N12 predicts that tetragonal MnFeAl (P4/nmm) has a cell volume V of 67.96 Å³ and a number of atoms in the cell of 6. PET-OMat-S (machine-learned potential) predicts that orthorhombic Ta3SbO10 (Pmm2) has a cell volume V of 179.3 Å³ and a number of atoms in the cell of 14. PET-OMat-S (machine-learned potential) predicts that rhombohedral CuPTe2 (R-3m) has a cell volume V (hexagonal axes) of 263.6 Å³ and a number of atoms in the cell of 12. PET-OMat-S+D3(BJ) (machine-learned potential) gives HfSSe (P2/m) a cell volume V (6 atoms) of 138.0 Å³ and a volume per atom of 23.01 Å³. r²SCAN predicts that cubic MnRuGa2 (Fm-3m) has a cell volume V (16 atoms) of 220.5 Å³. r2SCAN+U gives rhombohedral Li2PbMnF6 (R3) a cell volume V (hexagonal axes, Z = 3) of 354.6 Å³. PBEsol predicts that cubic SrAl (Pm-3m) has a cell volume V of 58.60 Å³, a number of atoms in the cell of 2 and a volume per atom of 29.30 Å³. rev-vdW-DF2 predicts that WMo3Te2S6 (Pm) has a cell volume V of 238.4 Å³ and a number of atoms in the cell of 12. LDA gives C49-titanium disilicide a cell volume V of 164.2 Å³ and a number of atoms in the cell of 12. LDA predicts that Ca3SnPb2Te6 (C2/m) has a cell volume V of 745.4 Å³ and a number of atoms in the cell of 24. r2SCAN+rVV10 gives orthorhombic TaPd3 (Pmmn) a cell volume V of 120.4 Å³ and a number of atoms in the cell of 8. r2SCAN+rVV10 predicts that tetragonal LiCl2 (P4_2/mnm) has a cell volume V of 134.6 Å³, a number of atoms in the cell of 6 and a volume per atom of 22.43 Å³. r²SCAN predicts that orthorhombic Sc3AlIn2N6 (Pmm2) has a cell volume V (12 atoms) of 137.1 Å³. PBE+D3(BJ) gives NaSn2 (Fd-3m) a cell volume V of 1379 Å³ and a number of atoms in the cell of 48. r2SCAN+U predicts that monoclinic Y2FeO5 (C2) has a cell volume V (Z = 4) of 410.6 Å³. r²SCAN gives tetragonal ordered Sr0.2Ca0.8O (I4/m) a cell volume V of 289.6 Å³ and a number of atoms in the cell of 20. r2SCAN+rVV10 predicts that tetragonal silver tetrathioarsenate (I-42m) has a cell volume V of 357.4 Å³ and a number of atoms in the cell of 16. r²SCAN predicts that Zr4TiZn3 (P4/mmm) has a cell volume V (8 atoms) of 152.2 Å³ and a volume per atom of 19.02 Å³. PBEsol predicts that InAlAs2 (P4/mmm) has a cell volume V (4 atoms) of 82.15 Å³. AM05 predicts that hexagonal Ni3In2Sb (P6/mmm) has a cell volume V of 100.3 Å³ and a number of formula units Z of 1. r²SCAN predicts that monoclinic Na2Ba3(CN2)4 (P2_1/c) has a cell volume V (Z = 4) of 1054 Å³. SevenNet-0 (machine-learned potential) gives trigonal Ti2AgCu3 (P3m1) a cell volume V of 89.03 Å³ and a number of atoms in the cell of 6. r²SCAN gives SrPbHf2S4O2 (Imm2) a cell volume V (20 atoms) of 414.2 Å³. r2SCAN+rVV10 gives rhombohedral Ga7Te10 (R32) a cell volume V (hexagonal axes, Z = 6) of 3207 Å³. r2SCAN+rVV10 gives tetragonal LiAuMoSe4 (I-4) a cell volume V of 365.5 Å³ and a number of atoms in the cell of 14. PET-OMat-S (machine-learned potential) predicts that trigonal ordered RuNiSi0.5Ge0.5 (P3m1) has a cell volume V of 75.02 Å³, a number of atoms in the cell of 6 and a volume per atom of 12.50 Å³. SCAN predicts that tetragonal Ga2AsBi (P-4m2) has a cell volume V of 90.30 Å³, a number of formula units Z of 1 and a volume per atom of 22.58 Å³. r2SCAN+rVV10 gives triclinic C16H18O6 (P-1) a cell volume V (Z = 1) of 343.2 Å³. SevenNet-0 (machine-learned potential) predicts that trigonal Rb2BiSbAl2O7 (P3m1) has a cell volume V of 250.3 Å³, a number of atoms in the cell of 13 and a volume per atom of 19.25 Å³. r2SCAN+D4 gives triclinic SiPH4I3 (P1) a cell volume V (Z = 1) of 212.0 Å³. r2SCAN+rVV10 gives rhombohedral Cs8AmO6 (R-3) a cell volume V (hexagonal axes) of 1222 Å³ and a number of formula units Z of 3. PBEsol gives tetragonal LaZrSi (P4/nmm) a cell volume V of 143.7 Å³ and a number of formula units Z of 2.